Simulation summary

Compound  Space group  Functional  Result
Th2Hg3Sn3  #47  r2SCAN meta-GGA  conventional cell volume 208.2 Å³; number of atoms in the cell 8
InAu2Sb3  #44  PET-MAD-S 1.6 (machine-learned potential)  conventional cell volume (Z = 2) 336.5 Å³
Ca2PbSb2  #71  HISS  conventional cell volume 303.5 Å³; number of formula units Z 2; volume per atom 30.35 Å³
Ca2ZnO3  #187  SevenNet-0 (machine-learned potential)  conventional cell volume (12 atoms) 181.7 Å³